Calculated properties

Q: What does DFT-r2SCAN give for Ba2Ag3Ga [Imm2]?
A: The volume of the unit cell (12 atoms) is 356.0 Å³.